Simulation summary

* orthorhombic SrHfO3(001) covered by rhombohedral BiFeO3(11-20): r2SCAN+rVV10 work of separation 2.72 J/m², closest atomic contact across the interface 1.90 Å, interface dipole barrier 0.69 eV
* P-4m2 AlInP2(112) [zincblende (110)] on P-4m2 Ga2AsP(112) [zincblende (110)], fit 2: r2SCAN+rVV10 work of separation 1.94 J/m², minimum atom–atom separation across the interface 2.35 Å, interface dipole potential step -0.11 eV
* Im-3 CoSb3(110) on Fd-3m Si(110): r2SCAN+rVV10 work of separation 1.89 J/m², closest atomic contact across the interface 2.14 Å, interface dipole barrier -0.531 eV
* Ce(001) on C-ended Ti3AlC(001) (antiperovskite structure): r2SCAN+rVV10 work of separation 2.50 J/m², W_adh (upper limit 2 × metal surface energy) 2.50 J/m², Young's contact angle 45 °, interfacial separation 2.23 Å
* cubic In2O3(100) covered by orthorhombic Si2N2O(110): r2SCAN+rVV10 work of separation 1.96 J/m², closest atomic contact across the interface 1.61 Å, interface dipole barrier 0.767 eV
* rhombohedral CdCN2(01-12) covered by NaCl-type LiH(100): r2SCAN+rVV10 work of separation 0.552 J/m², closest atomic contact across the interface 2.00 Å, interface dipole barrier -0.816 eV
* Pnma Sb2Se3(100) on I4/mmm La2O2Te(101): r2SCAN+rVV10 work of separation 0.356 J/m², closest atomic contact across the interface 2.96 Å, interface dipole barrier 1.35 eV
* cubic HoTe(100) covered by cubic TiW(100) [bcc (100)]: r2SCAN+rVV10 work of separation 2.20 J/m², closest atomic contact across the interface 2.85 Å, work function difference (film minus the substrate) 0.80 eV
* Pd(111)/TiN(110): r2SCAN+rVV10 work of separation 3.69 J/m², W_adh (upper limit 2 × metal surface energy) 3.69 J/m², Young's contact angle 17.3 °, interfacial separation 2.06 Å
* rock-salt MgO(100) covered by tetragonal TaO2(100): r2SCAN+rVV10 (remark: this method failed a lab check: work of separation) work of separation 1.43 J/m²
* P-3m1 TiTe2(0001) on R-3m YOF(0001): r2SCAN+rVV10 (remark: this method failed a lab check: work of separation) work of separation 0.358 J/m²
* P63/mmc Zr(0001) on P63/mmc Hf3Al3C5(0001): r2SCAN+rVV10 work of separation 4.14 J/m², closest atomic contact across the interface 2.95 Å, work function difference (film minus the substrate) 1.09 eV